Simulation summary

ZrTiNi (space group P4/nmm) was studied in r2SCAN meta-GGA, where its average imaginary part of the interband relative permittivity (800–2500 nm) equals 31.
intermetallic ScMgPdAl (space group #216) was studied in r2SCAN meta-GGA, where its average imaginary part of the interband relative permittivity (800–2500 nm) equals 15.
intermetallic ScV2 (space group #139) was studied in r2SCAN meta-GGA, where its average imaginary part of the interband relative permittivity (800–2500 nm) equals 23.
the barium palladium bismuth arsenide Ba2Pd6BiAs (space group #166) was studied in r2SCAN meta-GGA, where its average imaginary part of the interband relative permittivity (800–2500 nm) equals 21.
Within r2SCAN meta-GGA, intermetallic ScRuSn4 (space group #140) is found to have an average imaginary part of the interband relative permittivity (800–2500 nm) of 35.
YCu2P2 (space group P-3m1) was studied in r2SCAN meta-GGA, where its average imaginary part of the interband relative permittivity (800–2500 nm) equals 8.0.
Within r2SCAN meta-GGA, ZnZr8N4 (space group I4/m) is found to have an average imaginary part of the interband relative permittivity (800–2500 nm) of 35.
the lanthanum iron copper carbide La2FeCuC (space group #123) was studied in r2SCAN meta-GGA, where its average imaginary part of the interband relative permittivity (800–2500 nm) equals 29.
Within r2SCAN meta-GGA, Nb2BS MAX phase is found to have an average imaginary part of the interband relative permittivity (800–2500 nm) of 33.
the vanadium carbide V3C2 (space group #63) was studied in r2SCAN meta-GGA, where its average imaginary part of the interband relative permittivity (800–2500 nm) equals 43.
Within r2SCAN meta-GGA, HfPdCuAl (space group F-43m) is found to have an average imaginary part of the interband relative permittivity (800–2500 nm) of 27.
Within r2SCAN meta-GGA, Pd5AuAl (space group P4/mmm) is found to have an average imaginary part of the interband relative permittivity (800–2500 nm) of 27.
the strontium rhodium boride SrRh2B2 (space group #139) was studied in r2SCAN meta-GGA, where its average imaginary part of the interband relative permittivity (800–2500 nm) equals 19.
Within r2SCAN meta-GGA, the yttrium rhodium boride Y2Rh9B6 (space group #191) is found to have an average imaginary part of the interband relative permittivity (800–2500 nm) of 24.
Within r2SCAN meta-GGA, V6C2N (space group #164) is found to have an average imaginary part of the interband relative permittivity (800–2500 nm) of 48.
intermetallic CoAl3 (space group #62) was studied in r2SCAN meta-GGA, where its average imaginary part of the interband relative permittivity (800–2500 nm) equals 25.
TaAs (space group P-6m2) was studied in r2SCAN meta-GGA, where its average imaginary part of the interband relative permittivity (800–2500 nm) equals 18.
intermetallic MgRuAl4 (space group #51) was studied in r2SCAN meta-GGA, where its average imaginary part of the interband relative permittivity (800–2500 nm) equals 23.
Sc2Rh5B2Sb (space group #127) was studied in r2SCAN meta-GGA, where its average imaginary part of the interband relative permittivity (800–2500 nm) equals 27.
Within r2SCAN meta-GGA, intermetallic Sr2PdAl6 (space group #164) is found to have an average imaginary part of the interband relative permittivity (800–2500 nm) of 47.
ordered Ba0.75Sr0.25Au (space group #229) was studied in r2SCAN meta-GGA, where its average imaginary part of the interband relative permittivity (800–2500 nm) equals 8.1.
DyTiGe (space group P4/nmm) was studied in r2SCAN meta-GGA, where its average imaginary part of the interband relative permittivity (800–2500 nm) equals 18.
Y5Zn4Ga (space group P4/mmm) was studied in r2SCAN meta-GGA, where its average imaginary part of the interband relative permittivity (800–2500 nm) equals 16.
Within r2SCAN meta-GGA, Y3Ir2Sn3 (space group Cmcm) is found to have an average imaginary part of the interband relative permittivity (800–2500 nm) of 27.
Within r2SCAN meta-GGA, intermetallic NiRu3Ga4 (space group #47) is found to have an average imaginary part of the interband relative permittivity (800–2500 nm) of 23.
Rh2Zn5 (space group Pbam) was studied in r2SCAN meta-GGA, where its average imaginary part of the interband relative permittivity (800–2500 nm) equals 16.
the lanthanum tin antimonide La5SnSb4 (space group #87) was studied in r2SCAN+rVV10, where its average imaginary part of the interband relative permittivity (800–2500 nm) equals 13.
Within r2SCAN meta-GGA, intermetallic SrAu4Al (space group #63) is found to have an average imaginary part of the interband relative permittivity (800–2500 nm) of 57.
Co2GaGe2 (space group P-3m1) was studied in r2SCAN meta-GGA, where its average imaginary part of the interband relative permittivity (800–2500 nm) equals 22.
intermetallic MgNb2Rh2 (space group #127) was studied in r2SCAN meta-GGA, where its average imaginary part of the interband relative permittivity (800–2500 nm) equals 40.
Within r2SCAN meta-GGA, intermetallic Ba2IrZn2 (space group #12) is found to have an average imaginary part of the interband relative permittivity (800–2500 nm) of 26.
intermetallic Pt2Cu3Au2 (space group #12) was studied in r2SCAN meta-GGA, where its average imaginary part of the interband relative permittivity (800–2500 nm) equals 39.